Simulation summary

compound; space group; theory; volume of the conventional unit cell [Å³]; number of formula units Z
hexagonal Zr3Ti3CoSe2; P-62m; LDA; 147.2; 1